First-principles data

We ran HSE06 on a H interstitial in non-crystalline Al0.4286O0.4286N0.1429 (average over sites) (remark: this method failed its lab check in oxides; a learned potential made the glass; only 3 of 6 sites gave a value) and found that its effective correlation energy U (charge 0) is -2.95 eV.